Simulation summary

Cs2AuP (Cmcm) by SG4 -> conventional cell volume (Z = 4) 532.9 Å³
tetragonal ZnCdS2 (I-42d, no. 122) by HSE06 -> unit-cell volume 360.2 Å³, number of formula units Z 4
tetragonal GaInCs2Se4 (I-42m, no. 121) by LDA -> unit-cell volume (16 atoms) 481.4 Å³
triclinic Ti3Mn3MgCuO12 (P1, no. 1) by r2SCAN -> unit cell volume (20 atoms) 205.0 Å³